Calculated properties

Within PET-OMat-S (machine-learned potential), cubic BaSrAlTaO6 (No. 216) (remark: doubtful: the cell and its end members may not have kept one structure) is found to have an energy relative to the composition-weighted average of Sr2AlTaO6 and Ba2AlTaO6 in their Fm-3m forms of 8.011 meV atom⁻¹.